Calculated properties

Formula & Space group & Method & Remark & Result \\
\hline
LaCuS$_{2}$ (lanthanum copper sulfide) & No. 156 & GGA-PBEsol & - & conventional cell volume 87.08 Å³; number of atoms in the cell 4; volume per atom 21.77 Å³ \\
Pr$_{2}$Mn$_{2}$O$_{7}$ (praseodymium manganese oxide) & No. 227 & r²SCAN+U & - & cell volume (88 atoms) 1072 Å³ \\
CuHfP$_{2}$ (copper hafnium phosphide) & No. 129 & SevenNet-l3i5 (machine-learned potential) & - & cell volume 118.1 Å³; number of atoms in the cell 8 \\
CsSr$_{5}$N$_{10}$ (cesium strontium nitride) & No. 67 & r²SCAN+rVV10 & - & unit cell volume (Z = 4) 1195 Å³ \\
GaF$_{3}$ (gallium fluoride) & No. 167 & r²SCAN0 & - & cell volume (hexagonal axes, Z = 6) 275.8 Å³ \\
SrMoIr & P4/nmm & LDA & - & unit-cell volume (6 atoms) 138.3 Å³ \\
L12 ScGa$_{3}$ & No. 221 & GGA-PBEsol & - & volume of the conventional unit cell (4 atoms) 66.50 Å³; volume per atom 16.62 Å³ \\
MgLaGe$_{2}$ (magnesium lanthanum germanide) & No. 123 & optB88-vdW & - & conventional cell volume 94.16 Å³; number of formula units Z 1 \\
C$_{18}$H$_{12}$ & No. 14 & r²SCAN+rVV10 & - & cell volume (Z = 2) 571.8 Å³ \\
intermetallic Mn$_{3}$FeAg$_{2}$Al$_{6}$ & No. 107 & PET-OMat-S (machine-learned potential) & - & cell volume (24 atoms) 338.5 Å³ \\
NaLiTi$_{2}$H$_{2}$F$_{12}$ & No. 1 & r²SCAN & - & volume of the conventional unit cell 693.9 Å³; number of formula units Z 3 \\
Be$_{2}$PN$_{3}$ & No. 36 & GGA-PBEsol & - & unit cell volume (24 atoms) 189.2 Å³ \\
La$_{3}$Bi$_{6}$SbAs$_{2}$ & No. 12 & PET-OMat-S (machine-learned potential) & doubtful: it relaxed to a cell whose proportions differ from the given one's by over 8% & cell volume V 715.6 Å³; number of formula units Z 2 \\
ReWSe2Te2 & P3m1 & rVV10 & - & unit cell volume (Z = 1) 143.6 Å³; volume per atom 23.93 Å³ \\
SnGeO$_{4}$ & No. 119 & r²SCAN & - & unit cell volume 143.9 Å³; number of atoms in the cell 12; volume per atom 11.99 Å³ \\
FeOBr (iron oxybromide) & No. 29 & r²SCAN+U & - & volume of the unit cell (Z = 4) 275.4 Å³; volume per atom 22.95 Å³ \\
rutile MgF2 & P42/mnm & GGA-PBEsol & - & conventional cell volume 65.36 Å³; number of formula units Z 2 \\
Cd2MnI5Cl & Cm & rVV10 & - & unit cell volume 614.5 Å³; number of atoms in the cell 18; volume per atom 34.14 Å³ \\
intermetallic Lu$_{5}$In$_{3}$ & No. 193 & vdW-DF3-opt2 & - & conventional cell volume 421.6 Å³; number of atoms in the cell 16 \\
Al$_{3}$Ga$_{2}$NP$_{4}$ & No. 1 & GGA-PBEsol & - & unit cell volume 178.7 Å³; number of atoms in the cell 10 \\
MnTe (manganese telluride) & No. 225 & LDA & not the ground state & unit-cell volume (8 atoms) 174.6 Å³ \\
L10 PdHg & - & LDA & - & cell volume V (Z = 1) 32.99 Å³ \\
intermetallic CrRh$_{6}$Pt & No. 123 & GGA-PBEsol & - & volume of the unit cell (Z = 1) 107.5 Å³ \\
intermetallic Zr$_{2}$Mo$_{3}$Ir & No. 194 & PET-OMAD-S (machine-learned potential) & - & conventional cell volume 207.9 Å³; number of atoms in the cell 12; volume per atom 17.32 Å³ \\
Ni$_{2}$ZnGe$_{3}$ (nickel zinc germanide) & No. 166 & r²SCAN & - & cell volume V (hexagonal axes) 532.8 Å³; number of atoms in the cell 36; volume per atom 14.80 Å³ \\
K(H$_{2}$SO$_{4}$)(HSO$_{4}$) & No. 14 & r²SCAN & - & volume of the conventional unit cell 700.6 Å³; number of formula units Z 4 \\
HgMoO$_{4}$ (mercury(II) molybdate) & No. 15 & HSE06 & - & volume of the conventional unit cell 339.8 Å³; number of formula units Z 4; volume per atom 14.16 Å³ \\
Ta$_{3}$Si$_{5}$Ge & No. 5 & r²SCAN-L & - & unit cell volume (18 atoms) 266.2 Å³ \\
Ti$_{2}$NiGe$_{2}$ (titanium nickel germanide) & No. 11 & r²SCAN & - & unit cell volume 147.2 Å³; number of atoms in the cell 10 \\
Zr$_{3}$TiAs$_{4}$ (zirconium titanium arsenide) & No. 156 & GGA-PBEsol & - & cell volume V 152.6 Å³; number of atoms in the cell 8 \\
MgZnHg$_{2}$Te$_{4}$ (magnesium zinc mercury telluride) & No. 82 & GGA-PBEsol & - & unit cell volume 517.9 Å³; number of formula units Z 2 \\
intermetallic LiSr$_{2}$Mg & No. 225 & r²SCAN & - & unit cell volume 605.3 Å³; number of formula units Z 4 \\